DFT results

Sr2HfO4 in P42/ncm was studied in HSE06, where its cell volume V (28 atoms) equals 426.2 Å³ and its volume per atom equals 15.22 Å³. Within PET-MAD-S 1.6 (machine-learned potential), Sr2Ba2Mg2P2BiSb in Cm, No. 8 is found to have a cell volume V (Z = 2) of 658.4 Å³ and a volume per atom of 32.92 Å³.